Simulation summary

LuCl3 (C2/m) by r²SCAN+rVV10 -> electron mass (along b) 0.90 m_e, electron mass (at 11° from [101]) 1.1 m_e, electron mass (at 14° from [10−1]) 1.9 m_e
C9H16B10O (P-1, no. 2) by r²SCAN+rVV10 -> electron mass (at 9° from b) 4.7 m_e, electron mass (at 12° from the normal to the bc plane) 11 m_e
W(PO4)F (C2/c) by r²SCAN+U -> electron mass (along b) 2.3 m_e, electron mass (along a) 3.6 m_e, electron mass (normal to the ab plane) 14 m_e
CeN6Na3U2 (C2/m, no. 12) by r2SCAN -> electron mass (at 14° from [10−1]) 8.3 m_e, electron mass (at 27° from [101]) 15 m_e, electron mass (along b) 18 m_e
AgCl6ReTl (P-31c, no. 163) by r²SCAN+rVV10 -> electron mass (in the ab plane) 3.7 m_e, electron mass (along c) 9.3 m_e
RbSbSe2 (P-1, no. 2) by r²SCAN+rVV10 -> electron mass (at 4° from b) 0.26 m_e, electron mass (at 5° from the normal to the ab plane) 3.9 m_e, electron mass (at 16° from the normal to the bc plane) 7.8 m_e
Bi3HSr5 (I4/mcm, no. 140) by r²SCAN+rVV10 -> electron mass (in the ab plane) 0.48 m_e, electron mass (along c) 0.73 m_e
AmB4Fe3O12 (C2, no. 5) by r²SCAN+U -> electron mass (along a) 9.1 m_e
Sm(OH)2Br (P21/m) by r²SCAN+rVV10 -> electron mass (at 4° from [101]) 0.55 m_e, electron mass (along b) 1.1 m_e, electron mass (at 12° from [10−1]) 1.7 m_e
CsPaV2O8 (P-3m1) by r2SCAN -> electron mass (in the ab plane) 1.5 m_e, electron mass (along c) 23 m_e
C12H7F4I2NO (P-1, no. 2) by r²SCAN+rVV10 -> electron mass (at 18° from [1−10]) 1.8 m_e, electron mass (at 10° from [01−1]) 3.9 m_e, electron mass (at 11° from [111]) 7.2 m_e
PuH2Cl (R-3m) by r²SCAN+rVV10 -> electron mass (in the ab plane) 16 m_e